Formula	Space group	Method	Remark	Result
Sr9As4S15	#160	r2SCAN+rVV10	-	average electron effective mass 0.99 m₀
ordered Mg2Ge0.5Si0.5	#123	r2SCAN + SOC	The undoped crystal's own electrons and holes change the coefficient by 10 μV/K or more up to 10¹⁹ per cm³ at 600 K and up to 10²⁰ at 900 K, and the second set's often at heavier doping and lower temperature too. Those values hang on the gap, and on giving electrons and holes the same relaxation time. r2SCAN usually makes a gap too narrow. HSE06 gives these bands a gap of 0.39 eV	thermopower of the undoped material at 300 K assuming DOS-proportional scattering -469 uV/K; thermopower of the undoped material at 600 K assuming DOS-proportional scattering -242 uV/K; thermopower of the undoped material at 900 K assuming DOS-proportional scattering -164 uV/K
BaRhZn4	#51	r²SCAN	-	NN Rh–Zn separation 2.46 Å; Zn–Zn nearest-neighbor distance 2.65 Å; NN Ba–Rh separation 3.07 Å
chalcopyrite AgInS2	I-42d	HSE06+D3	-	E_form -0.53 eV atom⁻¹